| formula | space group | system | theory | remark | result | experiment |
|---|---|---|---|---|---|---|
| ScPd$_{6}$Cu$_{5}$ | Cmmm | - | DFT (r2SCAN) | - | energy above hull (E$_{hull}$) 15 meV per atom; atomisation energy per atom 4.36 eV per atom; DOS at the Fermi level 0.24 per eV per atom; γ$_{band}$ 6.8 mJ/(mol K²); mass density 10.04 g/cm³ | - |
| Sr2Au4Ge3Si | P-4m2 | - | DFT (r2SCAN) | - | energy above hull (E$_{hull}$) 37 meV per atom; atomisation energy per atom 3.85 eV per atom; DOS at the Fermi level 0.36 per eV per atom; γ$_{band}$ 8.5 mJ/(mol K²); mass density 9.49 g/cm³; formation energy with SOC -0.518 eV per atom | - |
| Zr2Cr3Fe | C2/m | - | DFT (r2SCAN) | - | energy above hull (E$_{hull}$) 124 meV per atom; atomisation energy per atom 4.34 eV per atom; DOS at the Fermi level 0.67 per eV per atom; γ$_{band}$ 9.48 mJ/(mol K²); mass density 6.72 g/cm³ | - |
| ZrO2 | P42/nmc | - | a learned potential, harmonic, at constant volume, without any electrons' part, on a structure that the potential relaxed and DFT didn't | - | harmonic phonon heat capacity at 298 K calculated with a machine-learned potential 55.5 J/(mol K) | heat capacity 51.6 J/(mol K) (tetragonal, ceramic, 298 K) |
| CoNiIr | Cmcm | - | DFT (r2SCAN) | - | energy above hull (E$_{hull}$) 69 meV per atom; atomisation energy per atom 5.45 eV per atom; DOS at the Fermi level 1.02 per eV per atom; γ$_{band}$ 7.23 mJ/(mol K²); mass density 14.2 g/cm³; formation energy with SOC 0.045 eV per atom | - |
| ScPt6Al | P4/mmm | - | DFT (r2SCAN) | - | energy above hull (E$_{hull}$) 3 meV per atom; atomisation energy per atom 6.14 eV per atom; DOS at the Fermi level 0.65 per eV per atom; γ$_{band}$ 12.16 mJ/(mol K²); mass density 16.93 g/cm³; formation energy with SOC -0.894 eV per atom | - |
| RbV$_{4}$O$_{10}$ | C2/m | - | r2SCAN, harmonic | - | ratio of the frequencies just above and just below the lowest phonon gap in r2SCAN (1 for a gapless spectrum) 1.09; r2SCAN-calculated energy of zero-point motion 70.0 meV per atom; vibrational contribution to the entropy at 298 K using the r²SCAN functional 308 J/(mol K) | - |
| Y$_{4}$PdPt$_{5}$ | C2/m | - | DFT (r2SCAN) | - | energy above hull (E$_{hull}$) 6 meV per atom; atomisation energy per atom 6.13 eV per atom; DOS at the Fermi level 0.50 per eV per atom; γ$_{band}$ 11.7 mJ/(mol K²); mass density 11.69 g/cm³; formation energy with SOC -1.196 eV per atom | - |
| VPt$_{4}$Si$_{5}$ | P3m1 | - | PBEsol+DMFT | - | γ 9.93 mJ/(mol K²) | - |
| La2N2Se | C2/c | - | DFT (r2SCAN) | - | isochoric molar heat capacity at 50 K 32.5 J/(mol K); isochoric molar heat capacity at 100 K 66.5 J/(mol K); isochoric molar heat capacity at 200 K 95.0 J/(mol K); isochoric molar heat capacity at 298 K 106.5 J/(mol K); isochoric molar heat capacity at 600 K 118.5 J/(mol K); isochoric molar heat capacity at 1000 K 122.0 J/(mol K) | - |
| CaMn$_{4}$Ga$_{8}$ | I4/mmm | - | DFT (r2SCAN) | - | energy above hull (E$_{hull}$) 52 meV per atom; atomisation energy per atom 3.16 eV per atom; DOS at the Fermi level 0.42 per eV per atom; γ$_{band}$ 12.7 mJ/(mol K²); mass density 6.44 g/cm³ | - |
| K$_{2}$PdAs$_{2}$ | Cmcm | - | r2SCAN+rVV10 | - | isochoric molar heat capacity at 50 K 56.0 J/(mol K); isochoric molar heat capacity at 100 K 94.5 J/(mol K); isochoric molar heat capacity at 200 K 115.0 J/(mol K); isochoric molar heat capacity at 298 K 120.0 J/(mol K); isochoric molar heat capacity at 600 K 123.5 J/(mol K); isochoric molar heat capacity at 1000 K 124.5 J/(mol K) | - |
| palladous sulfate (PdSO4) | P4$_{2}$/m | - | DFT (r2SCAN) | - | isochoric molar heat capacity at 50 K 17.4 J/(mol K); isochoric molar heat capacity at 100 K 40.2 J/(mol K); isochoric molar heat capacity at 200 K 73.2 J/(mol K); isochoric molar heat capacity at 298 K 95.4 J/(mol K); isochoric molar heat capacity at 600 K 128.4 J/(mol K); isochoric molar heat capacity at 1000 K 141.0 J/(mol K) | - |
| CuAgO$_{2}$ | Pmna | - | PBEsol+DMFT | - | γ 10.904 mJ/(mol K²) | - |
| LuGG garnet (Lu3Ga5O12) | - | - | DFT (r2SCAN) | - | equilibrium volume at 300 K 11.39 Å³ per atom; density at 300 K 7.77 g/cm³; static bulk modulus 183 GPa; bulk modulus B at 0 K 178 GPa; bulk modulus B at 300 K 175 GPa; constant-pressure heat capacity at 300 K 386 J/(mol K) | - |
| Rh$_{3}$PdB$_{2}$ | Pm | - | DFT (r2SCAN) | - | energy above hull (E$_{hull}$) 32 meV per atom; atomisation energy per atom 5.77 eV per atom; DOS at the Fermi level 0.71 per eV per atom; γ$_{band}$ 10.02 mJ/(mol K²); mass density 9.99 g/cm³ | - |
| TiV$_{2}$Pt | Ama2 | - | DFT (r2SCAN) | - | energy above hull (E$_{hull}$) 7 meV per atom; atomisation energy per atom 5.50 eV per atom; DOS at the Fermi level 0.61 per eV per atom; γ$_{band}$ 5.76 mJ/(mol K²); mass density 9.95 g/cm³; formation energy with SOC -0.581 eV per atom | - |
| DyAgSn | P63mc | - | DFT (r2SCAN) | 4f levels left out | energy above hull (E$_{hull}$) 0.0 meV per atom; DOS at the Fermi level 0.12 per eV per atom; γ$_{band}$ 0.87 mJ/(mol K²); mass density 9.13 g/cm³; formation energy with SOC -0.665 eV per atom | - |
| YNiZn$_{3}$ | P2$_{1}$/m | (010)-oriented surface, 8.0 Å thick film | PBEsol+DMFT | - | γ 4.655 mJ/(mol K²) | - |
| K$_{4}$CaCe$_{3}$S$_{8}$ | R$\bar{3}$m | - | r2SCAN+rVV10 | - | energy above hull (E$_{hull}$) 0.0 meV per atom; atomisation energy per atom 4.81 eV per atom; DOS at the Fermi level 0.88 per eV per atom; γ$_{band}$ 33.1 mJ/(mol K²); mass density 3.34 g/cm³ | - |
| Na$_{2}$Ca$_{3}$Br$_{8}$ | C2/m | - | r2SCAN+rVV10 | - | isochoric molar heat capacity at 50 K 153 J/(mol K); isochoric molar heat capacity at 100 K 248 J/(mol K); isochoric molar heat capacity at 200 K 300 J/(mol K); isochoric molar heat capacity at 298 K 313 J/(mol K); isochoric molar heat capacity at 600 K 321 J/(mol K); isochoric molar heat capacity at 1000 K 324 J/(mol K) | - |
| Ba$_{4}$PdSi$_{3}$ | Pmm2 | - | DFT (r2SCAN) | - | energy above hull (E$_{hull}$) 77 meV per atom; atomisation energy per atom 3.81 eV per atom; DOS at the Fermi level 0.44 per eV per atom; γ$_{band}$ 8.40 mJ/(mol K²); mass density 4.81 g/cm³ | - |
| WNbS$_{2}$Se$_{2}$ | P$\bar{6}$m2 | - | PBEsol+DMFT | - | γ 8.184 mJ/(mol K²) | - |
| BaAu2GaGe | I-4m2 | - | DFT (r2SCAN) | - | energy above hull (E$_{hull}$) 38 meV per atom; atomisation energy per atom 3.67 eV per atom; DOS at the Fermi level 0.44 per eV per atom; γ$_{band}$ 5.15 mJ/(mol K²); mass density 9.63 g/cm³; formation energy with SOC -0.572 eV per atom | - |